Simulation summary

1. V2RuN (space group R3m, No. 160): DFT-r2SCAN PDOS(EF) of vanadium 3d orbitals per eV per atom of V 0.68, PDOS(EF) of ruthenium 4d orbitals per eV per atom of Ru 0.52, PDOS(EF) of nitrogen 2p orbitals per eV per atom of N 0.052
2. Ta2WGa2 (space group P4/mbm, No. 127): DFT-r2SCAN PDOS(EF) of tantalum 5d orbitals per eV per atom of Ta 0.35, PDOS(EF) of tungsten 5d orbitals per eV per atom of W 0.46, PDOS(EF) of gallium 4s orbitals per eV per atom of Ga 0.004, PDOS(EF) of gallium 4p orbitals per eV per atom of Ga 0.067
3. Pd7Au2 (space group P-31m, No. 162): DFT-r2SCAN PDOS(EF) of palladium 4d orbitals per eV per atom of Pd 1.23, PDOS(EF) of gold 5d orbitals per eV per atom of Au 0.26
4. Zr3Mn4Ge4 (space group Immm, No. 71): DFT-r2SCAN PDOS(EF) of zirconium 4d orbitals per eV per atom of Zr 0.55, PDOS(EF) of manganese 3d orbitals per eV per atom of Mn 0.63, PDOS(EF) of germanium 4s orbitals per eV per atom of Ge 0.011, PDOS(EF) of germanium 4p orbitals per eV per atom of Ge 0.10
5. CaMgBi2 (space group I4/mmm, No. 139): r²SCAN+rVV10 PDOS(EF) of calcium 3d orbitals per eV per atom of Ca 0.27, PDOS(EF) of bismuth 6s orbitals per eV per atom of Bi 0.013, PDOS(EF) of bismuth 6p orbitals per eV per atom of Bi 0.30
6. Sr3Cu2Al2 (space group Pbcm, No. 57): DFT-r2SCAN PDOS(EF) of strontium 4d orbitals per eV per atom of Sr 0.54, PDOS(EF) of copper 3d orbitals per eV per atom of Cu 0.11, PDOS(EF) of aluminum 3p orbitals per eV per atom of Al 0.82
7. ScCo2Ga3 (space group P6/mmm, No. 191): DFT-r2SCAN PDOS(EF) of scandium 3d orbitals per eV per atom of Sc 0.68, PDOS(EF) of cobalt 3d orbitals per eV per atom of Co 1.19, PDOS(EF) of gallium 4s orbitals per eV per atom of Ga 0.011, PDOS(EF) of gallium 4p orbitals per eV per atom of Ga 0.21
8. TiVRuSn (space group F-43m): DFT-r2SCAN PDOS(EF) of titanium 3d orbitals per eV per atom of Ti 0.077, PDOS(EF) of vanadium 3d orbitals per eV per atom of V 0.045, PDOS(EF) of ruthenium 4d orbitals per eV per atom of Ru 0.008, PDOS(EF) of tin 5s orbitals per eV per atom of Sn 0.002, PDOS(EF) of tin 5p orbitals per eV per atom of Sn 0.005
9. BaMg2Ga3 (space group Cmcm, No. 63): DFT-r2SCAN PDOS(EF) of barium 5d orbitals per eV per atom of Ba 0.45, PDOS(EF) of gallium 4s orbitals per eV per atom of Ga 0.040, PDOS(EF) of gallium 4p orbitals per eV per atom of Ga 0.49
10. YMg15 (space group P-6m2, No. 187): DFT-r2SCAN PDOS(EF) of yttrium 4d orbitals per eV per atom of Y 1.95
11. Ba6PSe2I3 (space group C2/m, No. 12): r²SCAN+rVV10 PDOS(EF) of barium 5d orbitals per eV per atom of Ba 0.72, PDOS(EF) of phosphorus 3p orbitals per eV per atom of P 0.042, PDOS(EF) of selenium 4p orbitals per eV per atom of Se 0.029, PDOS(EF) of iodine 5p orbitals per eV per atom of I 0.032
12. LaMg10Ag2 (space group Fmmm, No. 69): DFT-r2SCAN PDOS(EF) of lanthanum 5d orbitals per eV per atom of La 1.68, PDOS(EF) of lanthanum 4f orbitals per eV per atom of La 0.098, PDOS(EF) of silver 4d orbitals per eV per atom of Ag 0.037